hybrid DFT (HSE06) gives Ba3O4Sr in Cmmm a cell volume (16 atoms) of 322.3 Å³.
hybrid DFT (HSE06) gives Ga3AlN2As2 in R3m a cell volume (hexagonal axes) of 399.3 Å³ and a number of formula units Z of 3.
hybrid DFT (HSE06) predicts that CsCl-type LiPd has a cell volume of 26.29 Å³ and a number of formula units Z of 1.
DFT (r2SCAN) gives Ni4Si4Ti3 in Immm a cell volume of 281.4 Å³ and a number of atoms in the cell of 22.
AM05 gives CdLi2Se2SnTe2 in C2 a cell volume of 466.3 Å³ and a number of formula units Z of 2.
DFT (r2SCAN) gives FTa2 in C2/m a cell volume (Z = 2) of 95.69 Å³ and a volume per atom of 15.95 Å³.
DFT (LDA) gives NbIr3 in Pm-3m a cell volume (4 atoms) of 57.59 Å³.
DFT (PBE) predicts that Zn6SeS2Te3 in P31m has a cell volume (12 atoms) of 302.4 Å³.
DFT (r2SCAN) predicts that AlLiMgO6Te in R3 has a cell volume (hexagonal axes) of 302.4 Å³, a number of formula units Z of 3 and a volume per atom of 10.08 Å³.
DFT (r2SCAN) predicts that HfIn2O7Si in Cm has a cell volume (Z = 2) of 297.6 Å³.
HSE06+D3 predicts that InGaAl4Se6 in Cm has a cell volume (Z = 2) of 633.1 Å³.
WC gives CsF6Pt in R-3m a cell volume (hexagonal axes, 24 atoms) of 404.0 Å³.
DFT (r2SCAN) gives BrMoO4Sc in C2/m a cell volume (28 atoms) of 553.3 Å³ and a volume per atom of 19.76 Å³.
LAK predicts that Ge5Pb2Si3 in Imm2 has a cell volume of 524.4 Å³ and a number of atoms in the cell of 20.
DFT (r2SCAN) gives CCdZr2 in P63/mmc a cell volume (8 atoms) of 147.0 Å³.
SevenNet-l3i5 (machine-learned potential) gives Ni6InAl in P4/mmm a cell volume of 97.21 Å³ and a number of atoms in the cell of 8.
DFT (r2SCAN) predicts that InZr2 in P63/mmc has a cell volume of 134.2 Å³ and a number of atoms in the cell of 6.
rSCAN predicts that AsPtSr in P63/mmc has a cell volume (Z = 2) of 142.8 Å³.
DFT (LDA) gives CdSnO2 in I4mm a cell volume (8 atoms) of 139.7 Å³.
DFT (r2SCAN) predicts that 1T-Se2V has a cell volume (Z = 1) of 64.77 Å³ and a volume per atom of 21.59 Å³.
r2SCAN+U gives orthorhombic M-type Fe12LaO19 a cell volume (Z = 4) of 1389 Å³ and a volume per atom of 10.85 Å³.
DFT (LDA) predicts that zinc-blende InP has a cell volume (Z = 4) of 199.2 Å³ and a volume per atom of 24.90 Å³.
DFT (PBE) predicts that Nb6NiZn in Pm-3 has a cell volume (8 atoms) of 134.6 Å³.
DFT (PBE) predicts that Al7BaGaSr in Cm has a cell volume of 457.5 Å³ and a number of formula units Z of 2.
SOGGA gives BOs6Si2 in P-62m a cell volume (9 atoms) of 112.6 Å³ and a volume per atom of 12.51 Å³.
r2SCAN+rVV10 predicts that GaIn2N5Sc2 in R-3m has a cell volume (hexagonal axes) of 341.5 Å³ and a number of atoms in the cell of 30.
DFT (r2SCAN) predicts that Mg2S5SeZn4 in P1 has a cell volume (12 atoms) of 252.9 Å³.
r2SCAN+rVV10 gives FeGe2YZr in C2/m a cell volume of 360.0 Å³ and a number of formula units Z of 4.
r2SCAN+U gives F6Li2Pu in P-31m a cell volume of 106.9 Å³ and a number of formula units Z of 1.
revPBE gives Pb4SSe2Te in I4/mmm a cell volume (16 atoms) of 503.2 Å³.
DFT (r2SCAN) gives AgCr2K3O8 in P-3m1 a cell volume of 220.4 Å³ and a number of atoms in the cell of 14.
DFT (PBE) gives C4Ta2TiV in P2/m a cell volume (Z = 1) of 83.16 Å³.